Computed values

Q: What does r2SCAN with HSE06 band edges give for a native Ti interstitial (Ti(i)) in α-Y2TiO5 (in the growth that favours it most) (remark: further charges may be stable)?
A: The formation energy at the VBM for charge state +4 is -11.09 eV, the formation energy at the VBM for charge state +3 is -8.54 eV, the formation energy at the VBM for charge state +2 is -5.32 eV and the formation energy at the VBM for charge state 0 is 3.35 eV.

Task: estimate the r2SCAN with HSE06 band edges result for the O vacancy (V(O)) in Ba4SrSn5O15 (R-3m) (site 9e at 0.5 0 0, in the growth that favours it most) (remark: further charges may be stable; The perfect crystal gains by a distortion that a defect or a carrier set off in another calculation, so it is probably unstable at 0 K, and these numbers are for the undistorted form).
Answer: formation energy at the VBM for charge state +2 -3.85 eV, formation energy at the VBM for charge state +1 -1.36 eV and formation energy at the VBM for charge state 0 1.23 eV

Q: What does r2SCAN with HSE06 band edges give for La on Sr's site in SrTiO3 (Imma) (in the growth that favours it most) (remark: By its imaginary polar vibration the perfect crystal would distort at 0 K, and these numbers are for the undistorted form)?
A: The formation energy at the VBM for charge state +1 is -3.25 eV and the formation energy at the VBM for charge state 0 is 0.13 eV.

Task: estimate the r2SCAN with HSE06 band edges result for the O vacancy (V(O)) in Hf2ON2 (P1) (site 1a at 0.56 0.03 0.78, in the growth that favours it most) (remark: further charges may be stable).
Answer: formation energy at the VBM for charge state +2 -1.60 eV, formation energy at the VBM for charge state +1 0.03 eV and formation energy at the VBM for charge state 0 2.15 eV

Q: What does r2SCAN with HSE06 band edges give for a substitutional Be impurity at the B site (Be(B)) in Ba3(BO3)P (P63/mmc) (in the growth that favours it most)?
A: The formation energy at the VBM for charge state 0 is 1.31 eV and the formation energy at the VBM for charge state -1 is 1.36 eV.

Q: What does r2SCAN with HSE06 band edges give for Mg on Y's site in Y3ScO6 (Cmc21) (site 8b at 0.2 0.39 0.05, in the growth that favours it most)?
A: The formation energy at the VBM for charge state +1 is 1.38 eV, the formation energy at the VBM for charge state 0 is 1.91 eV and the formation energy at the VBM for charge state -1 is 3.14 eV.

Q: What does r2SCAN with HSE06 band edges give for the Pt vacancy (V(Pt)) in PtN2 (Pa-3) (in equilibrium with the phases into which the crystal would decompose) (remark: further charges may be stable)?
A: The formation energy at the VBM for charge state +2 is 2.83 eV, the formation energy at the VBM for charge state +1 is 3.35 eV, the formation energy at the VBM for charge state 0 is 4.16 eV, the formation energy at the VBM for charge state -1 is 5.22 eV, the formation energy at the VBM for charge state -2 is 6.65 eV and the formation energy at the VBM for charge state -3 is 8.37 eV.

Task: estimate the r2SCAN+rVV10 with HSE06 band edges result for antisite Sb on the Se sublattice (Sb(Se)) in CdGa4Sb4Se (R3m) (in the growth that favours it most).
Answer: formation energy at the VBM for charge state 0 0.66 eV and formation energy at the VBM for charge state -1 0.68 eV

Q: What does r2SCAN+rVV10 with HSE06 band edges give for a substitutional Ni impurity at the Pd site (Ni(Pd)) in PdGeSeS2 (C2/m) (in the growth that favours it most)?
A: The formation energy at the VBM for charge state +1 is 0.18 eV and the formation energy at the VBM for charge state 0 is 0.34 eV.

Task: estimate the r2SCAN+rVV10 with HSE06 band edges result for a H interstitial defect (H(i)) in Ag2SnSe2S (Cmc21) (in the growth that favours it most).
Answer: formation energy at the VBM for charge state +1 0.67 eV, formation energy at the VBM for charge state 0 1.48 eV and formation energy at the VBM for charge state -1 2.30 eV

Q: What does r2SCAN+rVV10 with HSE06 band edges give for Ho on Th's site in Rb2SrThS4 (P2/m) (in the growth that favours it most)?
A: The formation energy at the VBM for charge state +1 is 0.73 eV, the formation energy at the VBM for charge state 0 is 0.96 eV and the formation energy at the VBM for charge state -1 is 1.85 eV.

Task: estimate the r2SCAN with HSE06 band edges result for N on O's site in NaRhZrO4 (Imma) (site 8h at 0 0.05 0.25, in the growth that favours it most).
Answer: formation energy at the VBM for charge state +1 1.81 eV, formation energy at the VBM for charge state 0 2.65 eV and formation energy at the VBM for charge state -1 4.45 eV

Task: estimate the r2SCAN with HSE06 band edges result for a H interstitial defect (H(i)) in Ra2B5O9I (Pnn2) (in the growth that favours it most).
Answer: formation energy at the VBM for charge state +1 -1.42 eV and formation energy at the VBM for charge state -1 4.86 eV

Q: What does r2SCAN+rVV10 with HSE06 band edges give for F on Se's site in 1T-ZrSe2 (P-3m1) (in the growth that favours it most) (remark: further charges may be stable)?
A: The formation energy at the VBM for charge state +1 is 0.10 eV and the formation energy at the VBM for charge state 0 is 1.05 eV.

Q: What does r2SCAN+rVV10 with HSE06 band edges give for a substitutional Si impurity at the Al site (Si(Al)) in AgMg2AlSe4 (I-42m) (in the growth that favours it most)?
A: The formation energy at the VBM for charge state +1 is -0.68 eV and the formation energy at the VBM for charge state -1 is 4.35 eV.

Q: What does r2SCAN+rVV10 with HSE06 band edges give for a substitutional O impurity at the N site (O(N)) in CuC3NH4I (P-1) (in equilibrium with the phases into which the crystal would decompose) (remark: further charges may be stable)?
A: The formation energy at the VBM for charge state 0 is 1.39 eV.